tetragonal VMnPd6 (space group P4/mmm, #123), pressurized to 10 GPa | SevenNet-l3i5 (machine-learned potential) | isotropic shear modulus μ (Hill approximation) 79.33 GPa | VRH Young's modulus 210.6 GPa | elastic stiffness c11 266.1 GPa | elastic stiffness c12 167.2 GPa | elastic stiffness c13 172.3 GPa | elastic stiffness c33 276.1 GPa
Mn2VGa (space group Fm-3m), (111) surface, ending in half a plane of Mn over V and, on the other side, ending in half a plane of Mn over Ga | r²SCAN | mean surface excess energy per unit area 1.98 J m⁻² | average isotropic surface stress (positive = tensile) 0.6 N/m
monoclinic RbCr3O8 (space group C2/m, #12) | r²SCAN+U and HSE06 | strongest IR peak position 829 1/cm | IR intensity of the most intense mode 3570 km/mol | sum of infrared (IR) band intensities 9659 km/mol | maximum polar-mode LO frequency ω_LO 1039 1/cm
monoclinic HgSn3SbP (space group P2_1/m, #11) | r²SCAN+rVV10 | mean Hg Bader volume 29.4 Å^3 | mean Sn Bader volume 24.7 Å^3 | mean Sb Bader volume 33.4 Å^3 | mean P Bader volume 25.2 Å^3
SrIr2Zn (space group R-3m) | SevenNet-l3i5 (machine-learned potential) (remark: without LO-TO splitting) | highest phonon wavenumber at q = 0 (without LO–TO splitting) 259 1/cm
orthorhombic Cu2CdGeS2Te2 (space group Fmm2, #42) | SevenNet-l3i5 (machine-learned potential) | lowest ω_opt(Γ) (< 0 if imaginary) 40.65 1/cm
orthorhombic MgPtPd4(010) surface (space group Cmmm, #65), 5.8 Å thick film | HISS | calculated band gap 0.00 eV
triclinic Ba16Co15TiO48 (space group P-1, #2) | r²SCAN+U | shear modulus of elasticity 29 GPa | Young's modulus 79 GPa